Computed values

r2SCAN predicts that SnVTiC (P-3m1, No. 164) has an energy above hull (E_hull) of 22 meV atom⁻¹, a crystal binding energy relative to isolated atoms of 5.65 eV per atom, a DOS(EF) of 0.46 per eV per atom, an unrenormalised electronic heat capacity coefficient of 4.36 mJ/(mol K²), a density ρ of 6.73 g cm⁻³ and a ΔHf (incl. SOC) of -0.593 eV per atom.